DFT results

crystal; space group; functional; result
Zr2V3Mn; R-3m; r²SCAN; "ε_2 at 3 eV excluding the intraband (Drude) term 17; ε_2 at 5 eV excluding the intraband (Drude) term 10"
GaAlTeO6; P42nm; r²SCAN; "conduction-band effective mass parallel to the ab plane 0.37 m_0; m_e* along c 0.33 m_0"
orthorhombic Al1 Li1 O12 P4; Pbcn; r2SCAN shifted to the HSE06 gap; "static index of refraction (electronic only) 1.53; high-frequency dielectric constant ε_∞ 2.33; index of refraction at 589 nm 1.53; long-wavelength birefringence 0.016; 589 nm birefringence 0.017; constringence 89"
orthorhombic Cu3 Gd1 O3; Pnna; r²SCAN; magnetic moment 0.0 μB/atom